1. orthorhombic Nb3CuAu2Zn6 (Cmmm), uniaxial strain ε = -2.4% along [010]: r2SCAN meta-GGA lowest zone-centre optic mode frequency (negative when imaginary) 45.80 1/cm
2. tetragonal Y4Au3Li (P4/mmm), +2.4% (001) biaxial strain: r2SCAN meta-GGA lowest zone-centre optic mode frequency (negative when imaginary) 30.25 1/cm
3. rhombohedral ordered BeS0.2Se0.8 (R3m): SevenNet-l3i5+D3(BJ) (machine-learned potential) lowest zone-centre optic mode frequency (negative when imaginary) 60.40 1/cm
4. BaTiN2 (P4/nmm): PET-OMat-S (machine-learned potential) lowest zone-centre optic mode frequency (negative when imaginary) 79.21 1/cm, mean κ_lat (T = 300 K) 6.546 W m-1 K-1, lattice thermal conductivity perpendicular to the c axis at room temperature 7.563 W m-1 K-1, c-axis lattice thermal conductivity at room temperature 4.513 W m-1 K-1, isotropic average of the lattice thermal conductivity tensor at room temperature in the absence of isotopic disorder 6.583 W m-1 K-1
5. Ag2PtF6 (P-3m1), on the lattice of K2PtF6: DFT (PBEsol) lowest zone-centre optic mode frequency (negative when imaginary) -116.2 1/cm, orientationally averaged electronic relative permittivity εr,∞ 3.218, long-wavelength index of refraction (isotropic average) 1.794, birefringence Δn (ne − no) -0.151
6. orthorhombic ordered Mo0.5W0.5Si2 (Cmmm), fixed MoWGe4 cell: PET-MAD-S 1.6 (machine-learned potential) lowest zone-centre optic mode frequency (negative when imaginary) 138.5 1/cm
7. monoclinic ordered Si1.5Ge0.5C3 (Cm), +0.75% (100) biaxial strain: PET-MAD-S 1.6 (machine-learned potential) lowest zone-centre optic mode frequency (negative when imaginary) 182.3 1/cm
8. tetragonal CsAgH3 (I4/mmm): HSE06 hybrid DFT lowest zone-centre optic mode frequency (negative when imaginary) 47.20 1/cm
9. tetragonal NaLi2N (I-4m2): DFT (PBEsol) (remark: doubtful) lowest zone-centre optic mode frequency (negative when imaginary) 171.4 1/cm
10. orthorhombic TaNb2N (Cmmm), fixed TaCr2N cell: r2SCAN meta-GGA lowest zone-centre optic mode frequency (negative when imaginary) 166.2 1/cm
11. tetragonal Pd2Cu2InSn (I4mm): r2SCAN meta-GGA lowest zone-centre optic mode frequency (negative when imaginary) 71.04 1/cm
12. TiAlTa2C4 (P2/m): DFT (PBEsol) lowest zone-centre optic mode frequency (negative when imaginary) 100.3 1/cm, total EPC strength λ 0.448, electron MFP at room temperature 7.886 nm
13. tetragonal CaMn2Bi2 (I4/mmm), at 0.5 GPa: SevenNet-0 (machine-learned potential) lowest zone-centre optic mode frequency (negative when imaginary) 39.21 1/cm
14. orthorhombic PdSnBi2 (Cmmm): r2SCAN meta-GGA lowest zone-centre optic mode frequency (negative when imaginary) 29.49 1/cm
15. rhombohedral CaSnO3 (R3c): DFT (PBEsol) lowest zone-centre optic mode frequency (negative when imaginary) 173.1 1/cm
16. rhombohedral YNiAuZn (R3m), +2.25% (0001) biaxial strain: r2SCAN meta-GGA lowest zone-centre optic mode frequency (negative when imaginary) 85.75 1/cm